DFT results

| Compound | Symmetry | Functional | Result |
|---|---|---|---|
| SrPd4Bi | F-43m | DFT (r2SCAN) | average volume per atom 19.5 Å³ per atom |
| orthorhombic CrNiP | Pnma | DFT (r2SCAN) | density of states at the Fermi energy 0.15 per eV per atom |
| tetragonal Sr₂PdAlO₆ | I4/m | DFT (r2SCAN) | Re εr at 633 nm wavelength 6.5; dielectric loss factor ε″ at 633 nm wavelength 1.3 |
| tetragonal Y₃Zn₂Si | P4/mmm | hybrid DFT (HSE06) | lowest ω_opt(Γ) (< 0 if imaginary) 67.23 cm⁻¹ |